First-principles data

| compound | space group | method | remark | result |
|---|---|---|---|---|
| Nb₈Zr | C2/m | DFT (PBEsol) | - | unit-cell volume (18 atoms) 322.9 Å³ |
| Fe2Si | P-3m1 | HSE06 hybrid DFT | doubtful: the cells may be in different spin or electronic states, so their differences needn't come from the stated change | unit-cell volume (6 atoms) 70.71 Å³ |
| Sb6S2Se3Te4 | Cm | PBE+D3(BJ) | - | unit-cell volume (Z = 2) 837.1 Å³ |
| Al₂CoCuNi | P3m1 | PET-OMat-S (machine-learned potential) | - | unit-cell volume (5 atoms) 66.51 Å³ |
| ordered ZrSn₀.₅Si₀.₅O₄ | P1̄ | r2SCAN meta-GGA | - | unit-cell volume (12 atoms) 135.0 Å³ |
| As₄Li₆LuY | C2/m | r2SCAN meta-GGA | - | unit-cell volume (24 atoms) 411.2 Å³ |
| C₄RuSc₃ | C2/m | r2SCAN meta-GGA | - | unit-cell volume 369.0 Å³; number of formula units Z 4 |
| ordered Ba₀.₅Sr₀.₅RhCoSn₂ | Imma | PET-OMat-S (machine-learned potential) | - | unit-cell volume (40 atoms) 891.2 Å³ |
| Cu₇Si | Fm3̄m | DFT-LDA | - | unit-cell volume (32 atoms) 352.2 Å³ |
| AgCrS₂ | R3m | PW91 | - | unit-cell volume (hexagonal axes) 223.5 Å³; number of atoms in the cell 12 |
| C₆H₈N₂O₄ | P2₁/c | r2SCAN+D3(BJ) | - | unit-cell volume 386.4 Å³; number of atoms in the cell 40 |
| B₄F₆O₆Sr₃ | C2 | HSE06 hybrid DFT | - | unit-cell volume (Z = 2) 421.8 Å³; volume per atom 11.10 Å³ |
| HfNb₂Si₈Ta | Imm2 | DFT (PBEsol) | - | unit-cell volume (24 atoms) 361.4 Å³ |
| V2InN | P63/mmc | DFT (PBEsol) | - | unit-cell volume 102.2 Å³; number of atoms in the cell 8 |
| HfSe₂ | P4₂/mnm | PET-OMat-S+D3(BJ) (machine-learned potential) | - | unit-cell volume 153.3 Å³; number of atoms in the cell 6 |
| Cl₆InRbSn | P312 | r2SCAN+rVV10 | - | unit-cell volume (9 atoms) 292.0 Å³ |
| CuSnZr | P6₃mc | optPBE-vdW | - | unit-cell volume 115.5 Å³; number of atoms in the cell 6 |
| Ba₉In₃O₂ | P3̄m1 | r2SCAN meta-GGA | - | unit-cell volume (14 atoms) 521.6 Å³ |
| AsTl | F4̄3m | r2SCAN+rVV10 | - | unit-cell volume 241.7 Å³; number of atoms in the cell 8 |
| Be₂F₆Mg | Ibam | HSE06 hybrid DFT | - | unit-cell volume (Z = 4) 486.0 Å³ |
| BiLiO₃ | R3̄ | DFT (PBEsol) | - | unit-cell volume (hexagonal axes, 30 atoms) 373.6 Å³ |
| Au₃Cs₃P₂ | R3̄m | HSE06 hybrid DFT | - | unit-cell volume (hexagonal axes) 801.7 Å³; number of atoms in the cell 24 |
| AlOY₃ | Pm3̄m | MS2 | - | unit-cell volume (5 atoms) 104.5 Å³ |
| SrCr2VO6 | Cmc21 | r2SCAN+U | - | unit-cell volume 525.6 Å³; number of atoms in the cell 40 |